Calculated properties

At the r2SCAN+rVV10 level, OsSbS [P21/c] shows a unit-cell volume (Z = 4) of 221.9 Å³.